DFT results

[r2SCAN+rVV10] Er₅Sb₃ [P6₃/mcm, hexagonal]: phonon contribution to the Helmholtz free energy (T = 50 K) = 19 meV/atom, phonon contribution to the Helmholtz free energy (T = 100 K) = 12 meV/atom, phonon contribution to the Helmholtz free energy (T = 200 K) = -15 meV/atom, phonon contribution to the Helmholtz free energy (T = 298 K) = -55 meV/atom, phonon contribution to the Helmholtz free energy (T = 600 K) = -220 meV/atom, phonon contribution to the Helmholtz free energy (T = 1000 K) = -499 meV/atom
[DFT (r2SCAN)] Ca3SeS2 [P-3m1]: phonon contribution to the Helmholtz free energy (T = 50 K) = 34 meV/atom, phonon contribution to the Helmholtz free energy (T = 100 K) = 31 meV/atom, phonon contribution to the Helmholtz free energy (T = 200 K) = 16 meV/atom, phonon contribution to the Helmholtz free energy (T = 298 K) = -11 meV/atom, phonon contribution to the Helmholtz free energy (T = 600 K) = -134 meV/atom, phonon contribution to the Helmholtz free energy (T = 1000 K) = -357 meV/atom